PBE0@PBE run on Cs2ReCl6 in Fm-3m (remark: other calculations of this phase find no net moment) finished: total magnetic moment per formula unit = 3.00 μB
r2SCAN+rVV10 run on Hf2BBi in P63/mmc, No. 194 finished: total spin moment per formula unit = 0.00 μB
PBE0 run on Rb2LiTlF6 in Fm-3m, No. 225 finished: net magnetic moment = 0.00 μB per formula unit
r2SCAN run on Pa2Co2Al in P4/mbm, No. 127 finished: net magnetic moment = 0.00 μB/formula unit
PBE+U run on Sr3PdCrO6 in C2/c, No. 15 finished: magnetic moment per formula unit = 0.00 μB
r2SCAN run on Ba2Pt2In in Immm, No. 71 finished: total magnetic moment = 0.41 μB/formula unit
LDA run on YP2O6F in I212121, No. 24 finished: magnetic moment per formula unit = 0.00 μB
r2SCAN run on AgMo6S8 Chevrel phase finished: net moment per formula unit = 0.00 μB
r2SCAN run on Mg3Sc2Si3O12 in P21/c, No. 14 finished: magnetic moment = 0.00 μB per formula unit
r2SCAN run on Rb2NaGdCl6 in I4/m (remark: the magnetic order is undecided) finished: total spin moment per formula unit = 7.0 μB
HSE12s run on MnCu3N in Pm-3m, No. 221 (remark: another spin order may be lower) finished: total magnetic moment = 5.41 μB per formula unit
r2SCANh run on BaPd3P2 in C2/m, No. 12 finished: net moment per formula unit = 0.00 μB